DFT results

| crystal | symmetry | theory | result |
|---|---|---|---|
| HT-TbTiGe | - | r2SCAN | unit cell volume (12 atoms) 254.9 Å³ |
| Y5Ni2Bi | I4/mcm | r2SCAN+rVV10 | conventional cell volume 790.4 Å³; number of atoms in the cell 32; volume per atom 24.70 Å³ |
| CdF2 | P3_121 | PET-MAD-S 1.6 (machine-learned potential) | volume of the conventional unit cell (9 atoms) 115.5 Å³ |
| Sn(OH)Br | P2_1/m | r2SCAN+rVV10 | unit-cell volume 159.1 Å³; number of formula units Z 2; volume per atom 19.89 Å³ |